Calculated properties

crystal & space group & method & result \\
\hline
CuCl (copper(I) chloride) & Pnnm & r2SCAN+rVV10 & volume of the conventional unit cell 148.6 Å³; number of atoms in the cell 8 \\
Ba1 Co1 La1 Se4 & I4mm & mBEEF & volume of the conventional unit cell 369.1 Å³; number of atoms in the cell 14 \\
Ba8 In3 Zn2 & P2/m & r²SCAN & volume of the conventional unit cell 537.7 Å³; number of atoms in the cell 13; volume per atom 41.36 Å³ \\
In4PAs2Sb & P-4m2 & optB88-vdW & volume of the conventional unit cell 242.2 Å³; number of atoms in the cell 8 \\
Cu2 Mg1 Si1 Te4 & I-42m & r2SCAN+rVV10 & volume of the conventional unit cell (Z = 2) 438.9 Å³ \\
Ga5 Zn1 Zr2 & Cmmm & PET-MAD-S 1.6 (machine-learned potential) & volume of the conventional unit cell (Z = 2) 273.3 Å³ \\
Ba1 Mo3 Te3 & P6_3/m & r²SCAN & volume of the conventional unit cell 371.3 Å³; number of formula units Z 2 \\
silicon-III & - & GGA-PBE & volume of the conventional unit cell 296.2 Å³; number of atoms in the cell 16 \\
Cd1 Ga4 N4 O1 & R3m & r2SCANh & volume of the conventional unit cell (hexagonal axes, Z = 6) 709.8 Å³ \\
Ni1 Ru1 & Pm-3m & GGA-PBE & volume of the conventional unit cell (2 atoms) 24.81 Å³ \\
Nb1 S8 Ta2 Ti1 & P2/m & r2SCAN+D3(BJ)-ATM & volume of the conventional unit cell (Z = 1) 234.1 Å³ \\
Be3SiAs2Te2 & P-4m2 & r2SCAN+rVV10 & volume of the conventional unit cell (8 atoms) 163.8 Å³ \\
Nb2 Pb1 S3 & P-6m2 & GGA-PBE & volume of the conventional unit cell 120.8 Å³; number of atoms in the cell 6 \\
La1 Li1 Sb2 & P4/nmm & r2SCAN+rVV10 & volume of the conventional unit cell 212.0 Å³; number of atoms in the cell 8 \\
W (tungsten) & - & GGA-PBE & volume of the conventional unit cell 32.23 Å³; number of atoms in the cell 2; volume per atom 16.11 Å³ \\
Ba2 O6 Sn1 Ti1 & P4/mmm & LDA & volume of the conventional unit cell 130.5 Å³; number of formula units Z 1 \\